Computed values

When rhombohedral Bi3AsSe3Te3 [R3m, #160] (on the lattice of Bi3SbSe3Te3) is calculated with PET-MAD-S 1.6+D3(BJ) (machine-learned potential) (remark: without LO-TO splitting), the top optical phonon is 193 cm⁻¹.

When Co2AlSi2 (0001) (P-3m1) with a Mn2Au (001) (I4/mmm) overlayer is calculated with r²SCAN+rVV10, the work of separation is 3.63 J/m², the shortest distance across is 2.35 Å and the contact potential is -1.17 eV.

When monoclinic calcium yttrium niobium oxide (Ca2YNbO6) [C2/m, #12] is calculated with r2SCAN, the energy of formation is -3.36 eV per atom.

When orthorhombic Mg5PdZn2 intermetallic [Fmmm, #69] is calculated with PBEsol, the lattice constant a is 9.798 Å, the lattice constant b is 9.890 Å and the lattice constant c is 12.18 Å.